Simulation summary

[r2SCAN+rVV10] AlIn4AgTe8 (P-42m, No. 111), temperature: 300 K: κL = 1.8 W m-1 K-1, isotopically pure κph = 1.8 W m-1 K-1, lattice thermal conductivity of a polycrystal with 100 nm grains = 1.2 W m-1 K-1, lattice thermal diffusivity = 1.5 mm²/s, heat capacity at constant volume (Cv) = 1.17 MJ/(m³ K), heat-capacity-weighted mean anharmonic linewidth relative to frequency (%) = 1.7
[r2SCAN] EuGaSi (P-6m2): G = 53 GPa, modulus of elasticity in tension = 125 GPa
[DD-RSH-CAM] Ru3Ti2As2 (R3m, No. 160), S_As defect, Wyckoff position 3a (0, 0, 0.74): (+1/0) charge transition level above the VBM = 0.57 eV, (+1/0) charge transition level below the CBM = 0.00 eV
[r2SCAN+D3(BJ)] AlIn4P4Sb (Cm, No. 8), (11-20) face, film thickness 8.4 Å: surface EA = 3.8 eV
[r2SCAN+rVV10] IrNaRbCl6 (P312, No. 149): mh* (ab plane) = 7.2 mₑ, hole effective mass along the c axis = 17 mₑ
[r2SCAN] Ga2PtSc8 (C2/m, No. 12): width of the photon-energy range with hyperbolic dispersion = 0.00 eV, mean interband ε″ (800–2500 nm) = 37
[r2SCAN] Ga3Lu (P63/mmc, No. 194), (10-10) face: electron work function = 4.5 eV
[r2SCAN with HSE06 band edges] scandium niobate (Pnc2, No. 30), Mg_Sc defect, in the growth regime where the defect forms most readily: defect formation energy of the 0 charge state for EF at the valence band edge = 1.77 eV, defect formation energy of the -1 charge state for EF at the valence band edge = 2.77 eV
[PBEsol] Bi2Sb4O8Se (P-1, No. 2): lowest q = 0 optical phonon frequency ν_opt (minus sign if imaginary) = 59.91 cm⁻¹, average high-frequency dielectric constant = 7.431, polarization-averaged long-wavelength refractive index = 2.726
[r2SCAN] Al3PdMg2 (R-3m, No. 166): closest Pd–Al contact distance = 2.60 Å, closest Mg–Al contact distance = 3.03 Å
[r2SCAN] Pt3Mn (P63/mmc, No. 194): stiffness matrix element C11 = 339 GPa, stiffness matrix element C12 = 167 GPa, stiffness matrix element C13 = 154 GPa, stiffness matrix element C33 = 347 GPa, stiffness matrix element C44 = 53.8 GPa
[rVV10] ZrOHI (R-3m, No. 166), at p = 8 GPa (remark: without LO-TO splitting): highest-frequency Γ mode without LO–TO splitting = 1306 cm⁻¹
[HSE06] BaHgO2 (P63/mcm): E_form = -1.5 eV atom⁻¹
[LDA] FeIr3 (Pm-3m) (remark: not the ground state; doubtful): bulk modulus B = 388 GPa
[HSE06] Ga2OF4 (P-3c1, No. 165): calculated band gap = 5.0 eV
[r2SCAN+rVV10 with HSE06 band edges] cubic ZnS(100) on top of Y3TaO7(010), lattice match 2: VBO (film relative to the substrate) = 0.692 eV, CBO (film relative to the substrate) = -0.969 eV